Computed values

Compound & Space group & System & Method & Median phonon MFP for thermal transport [nm] & Median vg (heat carriers) [km s⁻¹] & Thermal-conductivity-weighted median phonon lifetime [ps] \\
\hline
PbYCuS3 & #62 & at 300 K & r²SCAN & 2.2 & 1.7 & 1.4 \\
Li6CoO4 & #137 & at 300 K & r2SCAN+U & 25 & 4.2 & 4.6 \\
Ta3Si & P42/n & at 300 K & r²SCAN & 57 & 2.1 & 42 \\
Sb3O4Cl & #13 & at 300 K & r²SCAN & 6.5 & 1.8 & 4.1 \\
KSmF4 & #62 & at 300 K & r²SCAN & 15 & 2.4 & 5.9 \\
Cd4TeSeS2 & #121 & at 300 K & r2SCAN+rVV10 & 120 & 1.8 & 64 \\
ZnSiTeO6 & #163 & at 300 K & r²SCAN & 28 & 3.8 & 7.8 \\
Ag2Al2Te3Se & C2 & at 300 K & r2SCAN+rVV10 & 28 & 1.6 & 19 \\